Calculated properties

At the r2SCAN+U level, elpasolite Rb2KCrF6 shows a Bader partial charge averaged over Rb sites of 0.92 e, a Bader partial charge averaged over K sites of 0.88 e, a Bader partial charge averaged over Cr sites of 2.04 e and a Bader partial charge averaged over F sites of -0.79 e.